Compound  Space group  Method  Result  observed
monoclinic LiPaTiO₅  C2/c, #15  r2SCAN shifted to the HSE06 gap+SOC  refractive index along the a axis at 589 nm 1.91; refractive index at 589 nm normal to the ab plane 2.00; refractive index for 589 nm light polarised parallel to the b-axis 2.00  -
triclinic AuICl₆  P-1, #2  r2SCAN+rVV10 shifted to the HSE06 gap  index of refraction at 36° to the b-axis for a wavelength of 589 nm 2.36; index of refraction at 6° to the a-axis for a wavelength of 589 nm 2.72; refractive index at 589 nm at 45° to the c axis 3.55  -
triclinic C₉H₁₀N₄O₃  P-1, #2  r2SCAN+rVV10 shifted to the HSE06 gap  index of refraction at 12° to the b-axis for a wavelength of 589 nm 1.69; refractive index at 589 nm at 8° to the c axis 1.76; index of refraction at 37° to the a-axis for a wavelength of 589 nm 2.10  -
orthorhombic EuMgF₄  Cmcm, #63  r2SCAN shifted to the HSE06 gap  refractive index along the a axis at 589 nm 1.52; refractive index for 589 nm light polarised parallel to the b-axis 1.51; c-axis refractive index at 589 nm 1.52  -
CuScSnSe3  P21/m  r2SCAN shifted to the HSE06 gap  index of refraction at 7° to the a-axis for a wavelength of 589 nm 3.65; refractive index for 589 nm light polarised parallel to the b-axis 4.10; refractive index (589 nm, nearly ⊥ ab plane) 4.37  -
triclinic C₁₈H₁₂CrF₆  P-1, #2  r2SCAN+rVV10 shifted to the HSE06 gap  index of refraction at 6° to the a-axis for a wavelength of 589 nm 1.82; index of refraction at 40° to the b-axis for a wavelength of 589 nm 1.85; refractive index at 589 nm at 42° to the c axis 1.91  -
monoclinic Cs₂LaTbS₄  P2/m, #10  r2SCAN+rVV10 shifted to the HSE06 gap  refractive index at 589 nm normal to the ab plane 2.21; refractive index for 589 nm light polarised parallel to the b-axis 2.29; refractive index along the a axis at 589 nm 2.30  -
monoclinic PbInSe₂Br  P2₁/m, #11  r2SCAN+rVV10 shifted to the HSE06 gap  refractive index at 589 nm nearly normal to the bc plane 2.78; refractive index at 589 nm at 9° to the c axis 3.01; refractive index for 589 nm light polarised parallel to the b-axis 3.32  -
triclinic Na₂Cu₂Si₄O₁₁·2H₂O  P-1, #2  r2SCAN shifted to the HSE06 gap  refractive index at 589 nm at 46° to the c axis 1.55; index of refraction at 39° to the a-axis for a wavelength of 589 nm 1.61; index of refraction at 5° to the b-axis for a wavelength of 589 nm 1.62  -
orthorhombic BaGdAuSe₂S  Cmcm, #63  r2SCAN+rVV10 shifted to the HSE06 gap  refractive index along the a axis at 589 nm 2.98; refractive index for 589 nm light polarised parallel to the b-axis 2.89; c-axis refractive index at 589 nm 2.94  -
trigonal Cs₃TlMg₂Br₈  P-3m1, #164  r2SCAN shifted to the HSE06 gap+SOC  refractive index at 589 nm (E ⊥ c) 1.76; c-axis refractive index at 589 nm 1.81  -
orthorhombic K₂SO₄  Pnma, #62  r2SCAN shifted to the HSE06 gap  refractive index along the a axis at 589 nm 1.56; refractive index for 589 nm light polarised parallel to the b-axis 1.55; c-axis refractive index at 589 nm 1.55  refractive index = 1.495 (at 589 nm)